Calculated properties

Task: estimate the r2SCAN+U result for CoRaP2O7 (P-1).
Answer: net magnetic moment 0.00 μB/formula unit

Q: What does r2SCAN meta-GGA give for RbCON4H (P-1)?
A: The net moment is 0.00 μB/formula unit.